Calculated properties

* LiB₁₃C₂ (space group Imma), C vacancy defect (Vac_C): HSE06 (2-/1-) charge transition level above the VBM 1.86 eV, (2-/1-) charge transition level below the CBM 1.53 eV